[DFT-r2SCAN] AgAl4 in I4/m: main component Vzz of the EFG tensor at Ag = 0.92 ×10²¹ V/m², asymmetry parameter η of the Ag EFG tensor = 0.00, main component Vzz of the EFG tensor at Al = 0.58 ×10²¹ V/m², asymmetry parameter η of the Al EFG tensor = 0.75, magnitude of the Al quadrupole coupling constant = 2.05 MHz, highest zero-field quadrupole resonance frequency of the Al nuclei = 0.566 MHz
[r²SCAN+U] Cs2VOF4·H2O in C2/c, monoclinic: main component Vzz of the EFG tensor at V = 5.32 ×10²¹ V/m², asymmetry parameter η of the V EFG tensor = 0.50, magnitude of the V quadrupole coupling constant = 6.69 MHz, highest zero-field quadrupole resonance frequency of the V nuclei = 1.39 MHz, main component Vzz of the EFG tensor at H = 3.45 ×10²¹ V/m², asymmetry parameter η of the H EFG tensor = 0.14